Sc2CSe (10-14) (R-3m, no. 166), slab: large / the study of adsorption in HSE06 (starting from r2SCAN's structures) / E_ads of CO (HSE06): -1.65 eV
NH4AgCl3 (P-4m2) / r2SCAN / EFG V_zz (N): 0.04 ×10²¹ V/m² / electric field gradient asymmetry η at the nitrogen nucleus: 0.00 / N quadrupolar coupling constant C_Q (absolute value): 0.020 MHz / maximum nitrogen nuclear quadrupole resonance (NQR) frequency: 0.015 MHz / EFG V_zz (H): 3.04 ×10²¹ V/m² / electric field gradient asymmetry η at the hydrogen nucleus: 0.00
Ge2Sb2Se5 (P-3m1, no. 164) / HSE06+SOC / intrinsic Seebeck coefficient at 300 K with DOS scattering: 30 μV/K / intrinsic Seebeck coefficient at 600 K with DOS scattering: 13 μV/K / intrinsic Seebeck coefficient at 900 K with DOS scattering: 15 μV/K
Dy4Be3Al3As9 (P-3m1, no. 164) / r2SCAN (remark: 4f moments left out) / magnetic moment per atom: 0.00 μ_B/atom
IrPS (P213, no. 198) / r2SCAN (remark: signs depend on the cell's orientation) / piezoelectric strain tensor component d14: 0.8 pC/N
Mg2BiS (R-3m, no. 166) / r2SCAN / lightness (L*): 73 / a*: -4 / CIELAB b* (+ yellow, − blue): 7 / chroma in the CIE L*a*b* colour space: 9
CePa3Se8 (R-3m, no. 166) / r2SCAN+rVV10 / minimum Pa–Se interatomic distance: 2.82 Å / minimum Ce–Se interatomic distance: 3.03 Å
C17H14O4 (P-1, no. 2) / r2SCAN+rVV10 / average volume per atom: 8.7 Å³ per atom
SrNiRhSn2 (P4/nmm, no. 129) / r2SCAN / 400–700 nm absorption cross section per volume of a sphere in water in the small-particle limit: 26 μm²/μm³ / 700–1350 nm absorption cross section per volume of a sphere in water in the small-particle limit: 5.3 μm²/μm³
Sr3TaAl2O9 (P-3m1, no. 164), Ge_Al, 1 out of 6 / TM (remark: doubtful: it includes the strain energy of another functional's geometry) / substitution energy E_sub: 1.81 eV
MgCdZn2Te4 (I-42m), Li on Mg's site, in the growth that favours it most / r2SCAN+rVV10 with HSE06 band edges / E_f(q = +1, E_F = E_VBM): 1.15 eV / E_f(q = 0, E_F = E_VBM): 1.05 eV / E_f(q = -1, E_F = E_VBM): 1.13 eV
Pt6InGe (P4/mmm) / SevenNet-0 (machine-learned potential) (remark: without LO-TO splitting) / ω_max(Γ): 146 cm^-1
LaMnPt2 (R-3m, no. 166) / r2SCAN / interband contribution to ε_2 at 3 eV: 15 / interband contribution to ε_2 at 5 eV: 7.7
TlCe2CuS4 (Cmcm, no. 63) / r2SCAN / minimum Cu–S interatomic distance: 2.32 Å / minimum Ce–S interatomic distance: 2.78 Å / minimum Tl–S interatomic distance: 3.26 Å
Sr6I7Br5 (Amm2, no. 38) / r2SCAN+rVV10 / energy above the convex hull: 77 meV/atom / atomization energy per atom: 3.72 eV per atom / mass density: 3.83 g/cc / DFT+SOC formation energy: -2.079 eV per atom
NdCoSi2 (Cmcm) / r2SCAN / unscreened free-electron (Drude) plasma energy: 4.41 eV / minimum unscreened plasma energy over polarizations: 2.66 eV / lowest plasmon energy ħω_pl: 16.32 eV / solar absorptance at zero transmittance: 48 % / light transmittance τ_v of a 10 nm layer: 35 % / hyperbolic bandwidth: 0.00 eV